crystal  symmetry  theory  result
K6CTe  P-6m2  PBEsol  volume of the unit cell 303.5 Å³; number of atoms in the cell 8
SiGe7  P-4m2  PET-OMat-S (machine-learned potential)  cell volume (8 atoms) 187.4 Å³